Simulation summary

Crystal & Symmetry & Case & Functional & Enthalpy of solution of Cu [eV] & E_sol(Cu) at the solubility limit [eV] & ΔV per Cu atom [Å3] & Change in heat of solution ΔH_sol on going from the elemental reference to saturation [eV] \\
\hline
V2CN & P63/mmc & dilute Cu solute & DFT (r2SCAN) & 2.23 & 2.23 & -0.4 & 0.00 \\
HfTaB2C & R-3m & Cu as a dilute alloying solute & DFT (r2SCAN) & 1.39 & 1.39 & 8.4 & 0.00 \\
PrB2C2 & P4/mbm & Cu as a dilute alloying solute & DFT (r2SCAN) & 2.44 & 2.44 & -1.4 & 0.00 \\